[r2SCAN+rVV10] Cs2NiSb2 (Cmcm): mean Bader basin volume V_Bader of Cs = 39.2 Å^3, mean Bader basin volume V_Bader of Ni = 17.2 Å^3, mean Bader basin volume V_Bader of Sb = 43.4 Å^3
[r2SCAN] triclinic La12SnGe4S28 (P1, triclinic): mean Bader basin volume V_Bader of La = 20.9 Å^3, mean Bader basin volume V_Bader of Sn = 14.6 Å^3, mean Bader basin volume V_Bader of Ge = 12.1 Å^3, mean Bader basin volume V_Bader of S = 28.0 Å^3